- monoclinic Pd(SeO<sub>3</sub>)<sub>2</sub> (P2<sub>1</sub>/c): DFT (r2SCAN) energy of formation -0.69 eV/atom
- Na2Ti3O7 (P21/m): r²SCAN0 energy of formation -3.08 eV/atom; vs experimental value: formation enthalpy -3489.5 kJ/mol (298 K)
- hexagonal BaRh<sub>3</sub>Ga<sub>2</sub> (P6/mmm): DFT (r2SCAN) energy of formation -0.67 eV/atom
- triclinic NiTe<sub>2</sub>O<sub>5</sub> (P-1): r²SCAN+U energy of formation -1.15 eV/atom
- C49 zirconium disilicide: r²SCANh energy of formation -0.68 eV/atom; vs experimental value: formation enthalpy -159 kJ/mol (298 K)
- Tl4Nb2S11 (P-1): OFR2 energy of formation -0.62 eV/atom
- orthorhombic Pt<sub>10</sub>SnPb (Pmmm), 1/1 superlattice: r²SCAN+SOC (remark: doubtful: it includes the strain energy of another functional's geometry) energy of formation -0.09 eV/atom
- trigonal ZrHfNb<sub>2</sub>N<sub>4</sub> (P3m1): OFR2 energy of formation -1.65 eV/atom
- cubic HfMnRuAl (F-43m): DFT (r2SCAN) energy of formation -0.53 eV/atom
- tetragonal YRu<sub>4</sub>Sn<sub>6</sub> (I-42m): revTPSS (remark: doubtful: it includes the strain energy of another functional's geometry) energy of formation -0.41 eV/atom
- Zr4Pd3Pt (Pm): DFT (r2SCAN) energy of formation -0.81 eV/atom
- hexagonal Ti<sub>6</sub>CSb<sub>2</sub> (P-62m): DFT (r2SCAN) energy of formation -0.54 eV/atom